First-principles data

| compound | space group | method | result |
|---|---|---|---|
| CdO (cadmium oxide) | F4̄3m, No. 216 | LAK | unit cell volume (Z = 4) 137.3 Å³ |
| AlGaCu | F4̄3m, No. 216 | DFT-PBEsol | volume of the conventional unit cell 188.0 Å³; number of atoms in the cell 12 |
| Ni3Si8 | Pm-3m | DFT-PBEsol | volume of the unit cell (Z = 1) 149.9 Å³ |
| TiTaO4 | Pnc2 | DFT-PBEsol | cell volume V 132.3 Å³; number of formula units Z 2; volume per atom 11.02 Å³ |
| AlIn₃N₃P | P3m1, No. 156 | SevenNet-0 (machine-learned potential) | unit cell volume (Z = 1) 136.9 Å³ |
| In4AlBP6 | P3m1 | PET-OMAD-S (machine-learned potential) | cell volume V 266.8 Å³; number of atoms in the cell 12 |
| AlCo₅Ca₃Si₆ | Imm2, No. 44 | DFT (r2SCAN) | conventional cell volume 458.1 Å³; number of atoms in the cell 30; volume per atom 15.27 Å³ |
| SnHfO₄ | P4̄m2, No. 115 | MACE-MPA-0 (machine-learned potential) | unit cell volume 69.03 Å³; number of formula units Z 1 |
| Al₅CoTi | P4/mmm, No. 123 | PET-OMat-S (machine-learned potential) | cell volume 107.7 Å³; number of formula units Z 1 |
| Ru₆GeSi₂ | P6̄2m, No. 189 | DFT (r2SCAN) | cell volume (Z = 1) 123.1 Å³ |
| Ba2SrAu2Pb | P-3m1 | DFT-PBE | conventional cell volume 203.6 Å³; number of atoms in the cell 6 |
| SnZrMg₂O₆ | R3, No. 146 | DFT (r2SCAN) | cell volume (hexagonal axes) 343.2 Å³; number of formula units Z 3 |
| Ag₂Rb₂SeTe | P6̄m2, No. 187 | DFT (LDA) | unit cell volume (6 atoms) 176.3 Å³ |
| VTa3 | P4/mmm | DFT (r2SCAN) | conventional cell volume 67.87 Å³; number of atoms in the cell 4 |
| CuCs₃O | P6₃/mmc, No. 194 | MACE-MPA-0 (machine-learned potential) | unit cell volume (Z = 2) 395.4 Å³ |
| AuCuCo₆ | P2/m, No. 10 | DFT-PBEsol | conventional cell volume 91.66 Å³; number of atoms in the cell 8; volume per atom 11.46 Å³ |
| SnGeSe₃ | P2₁/c, No. 14 | r2SCAN+rVV10 | volume of the unit cell (20 atoms) 549.4 Å³ |
| CsCdBr3 | P63/mmc | CHGNet 0.3.0 (machine-learned potential) | volume of the unit cell (10 atoms) 368.7 Å³; volume per atom 36.87 Å³ |
| SSe₂ | P4₁2₁2, No. 92 | DFT (r2SCAN) | unit cell volume 320.2 Å³; number of formula units Z 4 |
| Ag₅SbSe₄ | C2/m, No. 12 | PET-MAD-S 1.6 (machine-learned potential) | volume of the conventional unit cell 447.9 Å³; number of formula units Z 2 |
| LiSAF (LiSAF) | - | HSEsol | volume of the conventional unit cell (Z = 2) 224.3 Å³; volume per atom 12.46 Å³ |
| La2Ir2Al3 | C2/m | PET-OMAD-S (machine-learned potential) | unit cell volume 286.2 Å³; number of atoms in the cell 14 |
| GaLa₃O | C2/m, No. 12 | r2SCAN+D3(BJ)-ATM | unit cell volume 569.8 Å³; number of formula units Z 4 |
| CuCsSe | P6₃/mmc, No. 194 | PET-OMAD-S (machine-learned potential) | unit cell volume 163.1 Å³; number of atoms in the cell 6 |